DFT results

| crystal | symmetry | case | experiment | theory | remark | result |
|---|---|---|---|---|---|---|
| Pt3HfS8 | P-3m1 | ε_biax = +3% in the (0001) plane | - | rVV10 | - | total energy per atom referenced to zero strain 20.46 meV per atom; average in-plane stress (tensile positive) 5.348 GPa |
| CaSc2S4 | Pnma | - | - | r2SCAN | - | mean onsite force constant of the calcium atoms 63 N/m; mean onsite force constant of the scandium atoms 136 N/m; mean onsite force constant of the sulfur atoms 113 N/m |
| In2AuCa(0 4 1) slab | Cmcm | - | - | r2SCAN | - | surface energy 0.8 J m⁻² |
| ordered Hf0.5Ti0.5IrAuGa | P-4m2 | - | - | SG4 | - | volume per atom 16 Å^3/atom |
| Sb2Te | Cmcm | - | - | r²SCAN+rVV10 | - | ρλ product along the least favorable axis 13.6 ×10⁻¹⁶ Ω m² |
| La3SrAs3 | R3c | spin-unpolarized | - | r2SCAN | - | heat of formation -1.5 eV per atom |
| ordered LaPt3Sn0.5Si0.5 | Pmmn | - | - | r2SCAN | - | principal EFG component V_zz at the La site 2.77 ×10²¹ V/m²; modulus of the lanthanum nuclear quadrupole coupling e²Qq/h 13.8 MHz; highest pure quadrupole resonance frequency of lanthanum 2.95 MHz; principal EFG component V_zz at the Sn site 6.89 ×10²¹ V/m²; EFG asymmetry parameter η at the Sn site 0.44 |
| Hg2Tl6Se2S | C2/m | - | - | r²SCAN+rVV10 | - | heat of formation -0.3 eV per atom |
| Al2Ti4CN | P-3m1 | - | - | r2SCAN | - | C_abs/V of a small sphere in water (400–700 nm) 14 μm²/μm³; C_abs/V of a small sphere in water (700–1350 nm) 6.2 μm²/μm³ |
| Zr3CO4 | P21/m | - | - | r²SCAN+rVV10 | - | volume per atom 12 Å^3/atom |
| Ir4Rh | R-3m | neutral O interstitial, 35-atom cell | - | r2SCAN | - | largest displacement of a host atom 0.259 Å |
| Ti6Al3CN2 | Cm | - | - | optB86b-vdW | - | density of electronic states g(E) within roughly 0.4 eV on either side of the Fermi level 0.472 states/eV per atom |
| Ta2Ca3Na2O9 | R32 | - | - | r2SCAN | - | B/G 1.54; longitudinal sound velocity 5.17 km s⁻¹; shear wave velocity 3.05 km s⁻¹; Debye velocity 3.38 km s⁻¹; Debye temperature (Θ_D) 417 K; κ_min 1.1 W/mK |
| beta-calcium nitride | - | Tb substitutional on Ca | - | HSE06 | further charges may be stable; 4f levels left out | (+1/0) defect level above the top of the valence band 1.70 eV; donor ionization energy (+1/0) 0.02 eV |
| ordered SnS0.75Se0.5Te0.75 | P3m1 | neutral S-on-Sn antisite defect (site 2 of 4), supercell size: 36 atoms | - | r²SCAN+D3(BJ) | - | density of electronic states g(E) within roughly 0.4 eV on either side of the Fermi level 0.179 states/eV per atom |
| rock-salt SiC | Fm-3m | - | SiC (3C, F-43m): formation enthalpy = -62.7 kJ/mol (298 K) | r2SCAN | doubtful | heat of formation 0.5 eV per atom |